First-principles data

PBEsol gives Ba2YPd3Sb4 (C222) a near-Fermi-level density of states (DOS, window half-width ≈ 0.4 eV) of 0.378 states/eV per atom. LDA gives Ba4Pb2Bi5 (P2/m) a near-Fermi-level density of states (DOS, window half-width ≈ 0.4 eV) of 0.476 states/eV per atom. PBEsol predicts that Sn substituting for P in Li2SrAg2P2 (R-3m) (1 in 8) has a near-Fermi-level density of states (DOS, window half-width ≈ 0.4 eV) of 0.161 states/eV per atom. LDA (VWN) gives MnPt2Ni9 (P-3m1) a near-Fermi-level density of states (DOS, window half-width ≈ 0.4 eV) of 1.438 states/eV per atom, a spin polarization around the Fermi energy of -31.22 % and a maximum atom-resolved spin moment of 3.296 μB. MS2 predicts that Sn2Si7C3 (Cm) has a near-Fermi-level density of states (DOS, window half-width ≈ 0.4 eV) of 0.152 states/eV per atom. HSE06 predicts that Ti2Ni2Ga (P4/mbm) has a near-Fermi-level density of states (DOS, window half-width ≈ 0.4 eV) of 0.398 states/eV per atom. r2SCAN predicts that Sc2Li (P21/m) has a near-Fermi-level density of states (DOS, window half-width ≈ 0.4 eV) of 1.272 states/eV per atom and a highest Γ-point phonon frequency of the simulation cell of 342.9 cm-1. r²SCAN+D3(BJ)+SOC predicts that HfTa5Sn2 (P-4m2) has a near-Fermi-level density of states (DOS, window half-width ≈ 0.4 eV) of 1.031 states/eV per atom and a Hf3Sn–Ta3Sn mixing energy (Pm-3n endmembers as reference) of 34.97 meV per atom.